| Crystal | Space group | Theory | Remark | Result |
|---|---|---|---|---|
| AgIrS$_{2}$ | No. 164 | DFT (PBEsol) | - | cell volume 67.79 Å³; number of atoms in the cell 4 |
| NaInTe | No. 63 | DFT (PBEsol) | - | cell volume (12 atoms) 372.9 Å³; volume per atom 31.07 Å³ |
| Li$_{2}$BaSiSe$_{4}$ | No. 152 | HSEsol | - | cell volume 602.2 Å³; number of atoms in the cell 24; volume per atom 25.09 Å³ |
| C$_{2}$H$_{5}$SCl | No. 4 | r2SCAN+D4 | - | cell volume (Z = 2) 211.1 Å³ |
| AuAlSi$_{2}$ | No. 12 | DFT (r2SCAN) | - | cell volume (Z = 40) 2994 Å³ |
| wurtzite SiGe | - | PET-OMat-S (machine-learned potential) | - | cell volume 87.79 Å³; number of formula units Z 2 |
| Os$_{2}$Se$_{5}$ | No. 12 | TM | - | cell volume (14 atoms) 317.5 Å³ |
| BaSrTi2O6 | Amm2 | SevenNet-l3i5+D3(BJ) (machine-learned potential) | - | cell volume 251.1 Å³; number of atoms in the cell 20 |
| CsHgBrCl$_{2}$ | No. 123 | r2SCAN+rVV10 | - | cell volume (Z = 1) 155.2 Å³ |
| O2-type LCO | - | DFT (r2SCAN) | - | cell volume 64.08 Å³; number of atoms in the cell 8 |
| rock-salt cadmium sulphide | - | DFT (PBE) | - | cell volume (Z = 4) 166.8 Å³ |
| NbSbHTe | No. 160 | DFT (PBE) | - | cell volume (hexagonal axes) 256.4 Å³; number of atoms in the cell 12 |
| VCrFe$_{4}$Pt$_{18}$ | No. 139 | DFT (r2SCAN) | not the ground state | cell volume (48 atoms) 707.0 Å³ |
| Ag7In | Fm-3m | hybrid DFT (HSE06) | - | cell volume (32 atoms) 581.1 Å³ |
| YRhGe | Pnma | DFT (r2SCAN) | - | cell volume (Z = 4) 224.4 Å³; volume per atom 18.70 Å³ |
| BaSr$_{2}$Zn$_{3}$O$_{6}$ | No. 5 | rigid-ion Morse (force field) | - | cell volume (Z = 2) 381.2 Å³ |
| Sr$_{2}$AuSb | No. 225 | DFT (r2SCAN) | - | cell volume 491.0 Å³; number of formula units Z 4 |
| Y$_{2}$ReC$_{2}$ | No. 62 | DFT (r2SCAN) | - | cell volume 332.6 Å³; number of atoms in the cell 20 |
| Ni$_{3}$AuIn$_{2}$ | No. 191 | DFT-LDA | - | cell volume (Z = 1) 95.06 Å³ |
| Ru$_{4}$CSi$_{3}$ | No. 146 | MACE-MPA-0 (machine-learned potential) | - | cell volume (hexagonal axes, 24 atoms) 304.8 Å³ |
| Cs3Pb2CuF9 | C2/m | r2SCAN+U | - | cell volume (30 atoms) 588.9 Å³ |
| TaCo | No. 221 | DFT-LDA | not the ground state; doubtful | cell volume (2 atoms) 26.89 Å³; volume per atom 13.44 Å³ |
| WSTe | P-3m1 | rev-vdW-DF2 | - | cell volume 131.8 Å³; number of formula units Z 2; volume per atom 21.97 Å³ |
| Fe$_{3}$Co$_{7}$ | No. 12 | DFT (r2SCAN) | - | cell volume (Z = 2) 224.6 Å³ |